{"compound": "Cs₂Mg(SO₄)₂·6H₂O", "space_group": "P2₁/c, monoclinic", "method": "r2SCAN", "⟨q_Bader⟩(Cs) [e]": 0.91, "⟨q_Bader⟩(Mg) [e]": 1.78, "⟨q_Bader⟩(H) [e]": 0.64, "⟨q_Bader⟩(S) [e]": 4.06, "⟨q_Bader⟩(O) [e]": -1.39}
{"compound": "AgNbMoO₆ (silver niobium molybdenum oxide)", "space_group": "P3̄1c, trigonal", "method": "r2SCAN", "⟨q_Bader⟩(Ag) [e]": 0.88, "⟨q_Bader⟩(Nb) [e]": 2.84, "⟨q_Bader⟩(Mo) [e]": 2.82, "⟨q_Bader⟩(O) [e]": -1.09}
{"compound": "Na₂Mn₂PdO₆ (sodium manganese palladium oxide)", "space_group": "C2/m, monoclinic", "method": "r2SCAN+U", "⟨q_Bader⟩(Na) [e]": 0.88, "⟨q_Bader⟩(Mn) [e]": 1.80, "⟨q_Bader⟩(Pd) [e]": 1.44, "⟨q_Bader⟩(O) [e]": -1.13}
{"compound": "LaNi2Al", "space_group": "Pmma", "method": "r2SCAN", "⟨q_Bader⟩(La) [e]": 1.30, "⟨q_Bader⟩(Ni) [e]": -0.92, "⟨q_Bader⟩(Al) [e]": 0.53}
{"compound": "bixbyite-type Cr₂O₃", "method": "r2SCAN+U", "⟨q_Bader⟩(Cr) [e]": 1.87, "⟨q_Bader⟩(O) [e]": -1.24}
{"compound": "CaLaFeWO₆", "space_group": "P1, triclinic", "method": "r2SCAN+U", "⟨q_Bader⟩(Ca) [e]": 1.61, "⟨q_Bader⟩(La) [e]": 2.15, "⟨q_Bader⟩(Fe) [e]": 1.48, "⟨q_Bader⟩(W) [e]": 2.81, "⟨q_Bader⟩(O) [e]": -1.34}
{"compound": "Mo2FeB2", "space_group": "Immm", "method": "r2SCAN", "⟨q_Bader⟩(Mo) [e]": 0.77, "⟨q_Bader⟩(Fe) [e]": 0.07, "⟨q_Bader⟩(B) [e]": -0.81}
{"compound": "SrY₁₂Co₆ intermetallic", "space_group": "Im3̄, cubic", "method": "r2SCAN", "⟨q_Bader⟩(Sr) [e]": 0.68, "⟨q_Bader⟩(Y) [e]": 0.91, "⟨q_Bader⟩(Co) [e]": -1.94}
{"compound": "CsPb₂TiCl₈ (cesium lead titanium chloride)", "space_group": "P1̄, triclinic", "method": "r2SCAN+U+rVV10", "⟨q_Bader⟩(Cs) [e]": 0.89, "⟨q_Bader⟩(Pb) [e]": 1.34, "⟨q_Bader⟩(Ti) [e]": 1.92, "⟨q_Bader⟩(Cl) [e]": -0.68}
{"compound": "YIr₃Si₂ (yttrium iridium silicide)", "space_group": "Imma, orthorhombic", "method": "r2SCAN", "⟨q_Bader⟩(Y) [e]": 1.86, "⟨q_Bader⟩(Ir) [e]": -1.39, "⟨q_Bader⟩(Si) [e]": 1.15}
{"compound": "CrRh₈ intermetallic", "space_group": "I4/mmm, tetragonal", "method": "r2SCAN", "⟨q_Bader⟩(Cr) [e]": 1.03, "⟨q_Bader⟩(Rh) [e]": -0.13}
{"compound": "C₁₀H₂₀Cl₂CuN₄O₁₀", "space_group": "P1̄, triclinic", "method": "r2SCAN+rVV10", "⟨q_Bader⟩(N) [e]": -1.30, "⟨q_Bader⟩(H) [e]": 0.42, "⟨q_Bader⟩(Cu) [e]": 1.20, "⟨q_Bader⟩(C) [e]": 0.85, "⟨q_Bader⟩(O) [e]": -1.25, "⟨q_Bader⟩(Cl) [e]": -0.19}
{"compound": "LiPb₂OsO₆ (lithium lead osmium oxide)", "space_group": "I4/m, tetragonal", "method": "r2SCAN", "⟨q_Bader⟩(Li) [e]": 0.91, "⟨q_Bader⟩(Pb) [e]": 1.51, "⟨q_Bader⟩(Os) [e]": 2.66, "⟨q_Bader⟩(O) [e]": -1.10}
{"compound": "CrMnAl₄ intermetallic", "space_group": "P4/mmm, tetragonal", "method": "r2SCAN", "⟨q_Bader⟩(Cr) [e]": -0.77, "⟨q_Bader⟩(Mn) [e]": -0.96, "⟨q_Bader⟩(Al) [e]": 0.43}
{"compound": "Ca₃B₆O₁₁(OH)₂", "space_group": "P1̄, triclinic", "method": "r2SCAN", "⟨q_Bader⟩(Ca) [e]": 1.66, "⟨q_Bader⟩(H) [e]": 0.61, "⟨q_Bader⟩(B) [e]": 2.43, "⟨q_Bader⟩(O) [e]": -1.60}
{"compound": "C₅H₄O₂", "space_group": "Pna2₁, orthorhombic", "method": "r2SCAN+rVV10", "⟨q_Bader⟩(C) [e]": 0.39, "⟨q_Bader⟩(H) [e]": 0.11, "⟨q_Bader⟩(O) [e]": -1.20}
{"compound": "C18H12N2O4", "space_group": "P-1", "method": "r2SCAN+rVV10", "⟨q_Bader⟩(C) [e]": 0.34, "⟨q_Bader⟩(H) [e]": 0.09, "⟨q_Bader⟩(O) [e]": -1.17, "⟨q_Bader⟩(N) [e]": -1.23}
{"compound": "Sr₂Ag₅Zn₁₂ intermetallic", "space_group": "R3̄m, rhombohedral", "method": "r2SCAN", "⟨q_Bader⟩(Sr) [e]": 1.35, "⟨q_Bader⟩(Ag) [e]": -0.36, "⟨q_Bader⟩(Zn) [e]": -0.07}
{"compound": "BaMg₂Ir₂ intermetallic", "space_group": "I4/mmm, tetragonal", "method": "r2SCAN", "⟨q_Bader⟩(Ba) [e]": 1.22, "⟨q_Bader⟩(Mg) [e]": 1.50, "⟨q_Bader⟩(Ir) [e]": -2.11}
{"compound": "CuSe₆F₂", "space_group": "P1̄, triclinic", "method": "r2SCAN+rVV10", "⟨q_Bader⟩(Cu) [e]": 1.01, "⟨q_Bader⟩(Se) [e]": 0.08, "⟨q_Bader⟩(F) [e]": -0.73}
{"compound": "La₆HfO₁₂ (lanthanum hafnium oxide)", "space_group": "R3̄, rhombohedral", "method": "r2SCAN", "⟨q_Bader⟩(La) [e]": 2.14, "⟨q_Bader⟩(Hf) [e]": 2.69, "⟨q_Bader⟩(O) [e]": -1.30}
{"compound": "Pd₅Zn₃ intermetallic", "space_group": "Pbam, orthorhombic", "method": "r2SCAN", "⟨q_Bader⟩(Pd) [e]": -0.31, "⟨q_Bader⟩(Zn) [e]": 0.52}
{"compound": "BiB₂O₄F", "space_group": "P3₂, trigonal", "method": "r2SCAN", "⟨q_Bader⟩(Bi) [e]": 2.11, "⟨q_Bader⟩(B) [e]": 2.45, "⟨q_Bader⟩(O) [e]": -1.53, "⟨q_Bader⟩(F) [e]": -0.87}
{"compound": "ScIrGa intermetallic", "space_group": "Pnma, orthorhombic", "method": "r2SCAN", "⟨q_Bader⟩(Sc) [e]": 1.63, "⟨q_Bader⟩(Ir) [e]": -1.86, "⟨q_Bader⟩(Ga) [e]": 0.23}
{"compound": "Ca₃Pd₂Cu intermetallic", "space_group": "Pnma, orthorhombic", "method": "r2SCAN", "⟨q_Bader⟩(Ca) [e]": 1.33, "⟨q_Bader⟩(Pd) [e]": -1.67, "⟨q_Bader⟩(Cu) [e]": -0.63}
{"compound": "Pd₂Ge (palladium germanide)", "space_group": "I4/mmm, tetragonal", "method": "r2SCAN", "⟨q_Bader⟩(Pd) [e]": -0.24, "⟨q_Bader⟩(Ge) [e]": 0.47}
{"compound": "La₃Cu₂Al₇ intermetallic", "space_group": "R3̄m, rhombohedral", "method": "r2SCAN", "⟨q_Bader⟩(La) [e]": 1.18, "⟨q_Bader⟩(Cu) [e]": -1.58, "⟨q_Bader⟩(Al) [e]": -0.05}
{"compound": "FeIn₂S₄ (iron indium sulfide)", "space_group": "I4̄2m, tetragonal", "method": "r2SCAN+rVV10", "⟨q_Bader⟩(Fe) [e]": 1.07, "⟨q_Bader⟩(In) [e]": 1.32, "⟨q_Bader⟩(S) [e]": -0.93}
{"compound": "Ca2FeRhO6", "space_group": "P21/c", "method": "r2SCAN+U", "⟨q_Bader⟩(Ca) [e]": 1.61, "⟨q_Bader⟩(Fe) [e]": 1.92, "⟨q_Bader⟩(Rh) [e]": 1.79, "⟨q_Bader⟩(O) [e]": -1.15}
{"compound": "RbTl2MoBr8", "space_group": "P2/m", "method": "r2SCAN+U+rVV10", "⟨q_Bader⟩(Rb) [e]": 0.85, "⟨q_Bader⟩(Tl) [e]": 0.85, "⟨q_Bader⟩(Mo) [e]": 1.56, "⟨q_Bader⟩(Br) [e]": -0.51}
{"compound": "Rb₂CuHCl₆", "space_group": "I4/mmm, tetragonal", "method": "r2SCAN+rVV10", "⟨q_Bader⟩(Rb) [e]": 0.88, "⟨q_Bader⟩(Cu) [e]": 1.01, "⟨q_Bader⟩(H) [e]": 0.42, "⟨q_Bader⟩(Cl) [e]": -0.53}
{"compound": "Mg₃Ir₂PdIn₃ intermetallic", "space_group": "P6̄2m, hexagonal", "method": "r2SCAN", "⟨q_Bader⟩(Mg) [e]": 1.60, "⟨q_Bader⟩(Ir) [e]": -1.98, "⟨q_Bader⟩(Pd) [e]": -1.13, "⟨q_Bader⟩(In) [e]": 0.10}